rVV10 gives Ti₂AsS₂ (C2/m) a cell volume (10 atoms) of 191.6 Å³ and a volume per atom of 19.16 Å³.
WC predicts that cuprite (Cu₂O) has a cell volume of 76.66 Å³ and a number of formula units Z of 2.